## C8H12FeK2N12 (No. 148)
r2SCAN+rVV10 results
bulk/shear modulus ratio: 3.03
longitudinal elastic wave velocity (vl): 4.25 km s⁻¹
transverse sound velocity: 2.03 km s⁻¹
average sound velocity: 2.29 km s⁻¹
TD: 299 K
minimum lattice thermal conductivity: 0.89 W/(m·K)

## ZnCr2O(PO4)2 (No. 62)
r2SCAN+U results
bulk/shear modulus ratio: 1.94
longitudinal elastic wave velocity (vl): 6.37 km s⁻¹
transverse sound velocity: 3.52 km s⁻¹
average sound velocity: 3.92 km s⁻¹
TD: 524 K
minimum lattice thermal conductivity: 1.5 W/(m·K)

## InSiO3 (P-31m)
r2SCAN results
bulk/shear modulus ratio: 2.39
longitudinal elastic wave velocity (vl): 6.61 km s⁻¹
transverse sound velocity: 3.43 km s⁻¹
average sound velocity: 3.84 km s⁻¹
TD: 482 K
minimum lattice thermal conductivity: 1.3 W/(m·K)

## CrFeB2 (Amm2)
r2SCAN results
remark: metallic, and in good metals electrons carry most of the heat
bulk/shear modulus ratio: 1.38
longitudinal elastic wave velocity (vl): 9.24 km s⁻¹
transverse sound velocity: 5.62 km s⁻¹
average sound velocity: 6.21 km s⁻¹
TD: 916 K
minimum lattice thermal conductivity: 2.8 W/(m·K)

## Sc6CN2S3 (No. 12)
r2SCAN results
remark: metallic, and in good metals electrons carry most of the heat
bulk/shear modulus ratio: 1.38
longitudinal elastic wave velocity (vl): 8.52 km s⁻¹
transverse sound velocity: 5.17 km s⁻¹
average sound velocity: 5.71 km s⁻¹
TD: 696 K
minimum lattice thermal conductivity: 1.8 W/(m·K)

## Ti3NiIr2InAl2 (No. 38)
r2SCAN results
remark: metallic, and in good metals electrons carry most of the heat
bulk/shear modulus ratio: 1.98
longitudinal elastic wave velocity (vl): 5.68 km s⁻¹
transverse sound velocity: 3.12 km s⁻¹
average sound velocity: 3.48 km s⁻¹
TD: 418 K
minimum lattice thermal conductivity: 1.1 W/(m·K)

## La6GeP2Te3 (No. 12)
r2SCAN+rVV10 results
remark: metallic, and in good metals electrons carry most of the heat
bulk/shear modulus ratio: 1.77
longitudinal elastic wave velocity (vl): 4.38 km s⁻¹
transverse sound velocity: 2.48 km s⁻¹
average sound velocity: 2.76 km s⁻¹
TD: 261 K
minimum lattice thermal conductivity: 0.53 W/(m·K)

## FeMoSbO6 (No. 102)
r2SCAN+U results
bulk/shear modulus ratio: 2.14
longitudinal elastic wave velocity (vl): 7.39 km s⁻¹
transverse sound velocity: 3.96 km s⁻¹
average sound velocity: 4.43 km s⁻¹
TD: 587 K
minimum lattice thermal conductivity: 1.7 W/(m·K)